Calculated properties

formula, symmetry, functional, result
Zr2N2Te, "P-3m1, trigonal", PBEsol, unit-cell volume (5 atoms) 81.86 Å³
CaRu2S4O2, "C2, monoclinic", MACE-MPA-0 (machine-learned potential), unit-cell volume (Z = 2) 307.3 Å³